Simulation summary

chalcopyrite cadmium silicon diphosphide, +1.5% [100] uniaxial strain
functional: HSE06
lowest optical phonon at the zone centre (negative if imaginary): 70.69 cm⁻¹

LuPd (Cmcm), on the lattice of YPd
functional: PET-MAD-S 1.6 (machine-learned potential)
lowest optical phonon at the zone centre (negative if imaginary): 77.38 cm⁻¹

MnNb3Ta2 (R-3m)
functional: HSE06
lowest optical phonon at the zone centre (negative if imaginary): 105.0 cm⁻¹

Ga4NAs2Sb (I-42m), at a pressure of 0.5 GPa
functional: PBEsol
lowest optical phonon at the zone centre (negative if imaginary): 74.24 cm⁻¹

HgMg5O6 (C2/m)
functional: r2SCAN
lowest optical phonon at the zone centre (negative if imaginary): 110.7 cm⁻¹

In3Pd2 (P-3m1), +2% [11-20] uniaxial strain, lateral dimensions fixed
functional: PET-OMat-S (machine-learned potential)
lowest optical phonon at the zone centre (negative if imaginary): 73.69 cm⁻¹

AgNi7 (P4/mmm), on the lattice of AgCu7
functional: r2SCAN
lowest optical phonon at the zone centre (negative if imaginary): 66.78 cm⁻¹

CuAgNa2Te2 (P-6m2)
functional: PBEsol
lowest optical phonon at the zone centre (negative if imaginary): -35.82 cm⁻¹

RuRh3Al4 (Pmmm)
functional: HSE06
lowest optical phonon at the zone centre (negative if imaginary): 124.9 cm⁻¹

Y2TaN3O (Immm)
functional: MACE-MPA-0 (machine-learned potential)
lowest optical phonon at the zone centre (negative if imaginary): -161.5 cm⁻¹

ZrRuAl2 (F-43m)
functional: r2SCAN
lowest optical phonon at the zone centre (negative if imaginary): 165.7 cm⁻¹
mean lattice thermal conductivity at 300 K: 6.911 W/(m K)
mean lattice thermal conductivity at 300 K with a single isotope of each element: 7.017 W/(m K)

ZrPdGe (P63mc)
functional: PET-MAD-S 1.6 (machine-learned potential)
lowest optical phonon at the zone centre (negative if imaginary): 111.4 cm⁻¹

Al5Mn (P-62m), (0001) in-plane biaxial strain of +1%
functional: vdW-DF3-opt1
lowest optical phonon at the zone centre (negative if imaginary): 162.8 cm⁻¹

Ca3Ag2 (P-3m1)
functional: PBEsol
lowest optical phonon at the zone centre (negative if imaginary): 65.58 cm⁻¹

Sc2LuS4 (C2/m)
functional: PBEsol
lowest optical phonon at the zone centre (negative if imaginary): 117.2 cm⁻¹

Ti2WTaC4 (P3m1)
functional: PET-OMat-S (machine-learned potential)
lowest optical phonon at the zone centre (negative if imaginary): 78.51 cm⁻¹

Al4NP3 (Amm2), at a pressure of 4 GPa
functional: PBEsol
lowest optical phonon at the zone centre (negative if imaginary): 78.94 cm⁻¹

dilithium peroxide (LiO) (P4_2/mnm), +1.6% [100] uniaxial strain
functional: r2SCAN
lowest optical phonon at the zone centre (negative if imaginary): 124.2 cm⁻¹

InYGe2O7 (C2), (001) in-plane biaxial strain of +2%
functional: r2SCAN
lowest optical phonon at the zone centre (negative if imaginary): 96.53 cm⁻¹
mean electronic relative permittivity: 3.459
long-wavelength refractive index (mean over directions): 1.860

VBaF6 (R-3m)
functional: MACE-MPA-0 (machine-learned potential)
lowest optical phonon at the zone centre (negative if imaginary): 32.89 cm⁻¹

TiSiCSn (R3m)
functional: HSE06
remark: doubtful: the run may have ended in a false, metastable or unconverged electronic or spin state
lowest optical phonon at the zone centre (negative if imaginary): -411.4 cm⁻¹

AuNiRuV (Pmmm), in the VRuPtAu lattice
functional: PBEsol
lowest optical phonon at the zone centre (negative if imaginary): -111.6 cm⁻¹

Fe3SnGe2 (P6/mmm), -1% [11-20] uniaxial strain
functional: r2SCAN
lowest optical phonon at the zone centre (negative if imaginary): 67.83 cm⁻¹

TiNbMoPt (F-43m), on the lattice of TiNbMoCo
functional: r2SCAN
lowest optical phonon at the zone centre (negative if imaginary): 177.2 cm⁻¹

Sn2ZnLa (P4/nmm), in the YZnSn2 lattice
functional: SevenNet-0 (machine-learned potential)
lowest optical phonon at the zone centre (negative if imaginary): 31.76 cm⁻¹

ZrSHCl (R3m)
functional: HSE06+D3(BJ)
lowest optical phonon at the zone centre (negative if imaginary): 198.5 cm⁻¹

Al3CuNiIr (P4mm)
functional: PBEsol
lowest optical phonon at the zone centre (negative if imaginary): 108.2 cm⁻¹
resistivity from phonons at 300 K (in the basal plane): 8.957 μΩ cm
resistivity from phonons at 300 K (along c): 16.80 μΩ cm
electron-phonon coupling constant λ: 0.190
electrons' mean free path at 300 K: 20.27 nm

TaTiNbAu (P4mm)
functional: PBEsol
lowest optical phonon at the zone centre (negative if imaginary): 100.3 cm⁻¹

GaSeI (C2/m)
functional: HSE06+D3
lowest optical phonon at the zone centre (negative if imaginary): 26.68 cm⁻¹

BiGaS4 (Cmmm)
functional: r2SCAN
lowest optical phonon at the zone centre (negative if imaginary): -91.06 cm⁻¹

BaMgF4 (Cmcm)
functional: PBEsol
lowest optical phonon at the zone centre (negative if imaginary): -85.51 cm⁻¹
mean electronic relative permittivity: 2.385
long-wavelength refractive index (mean over directions): 1.544
measured: BaMgF4 (Cmc21): refractive index 1.4678 (single crystal, at 532 nm, middle principal value, 298 K)

In3BN2P2 (P-4m2)
functional: PET-OMAD-S (machine-learned potential)
lowest optical phonon at the zone centre (negative if imaginary): 74.41 cm⁻¹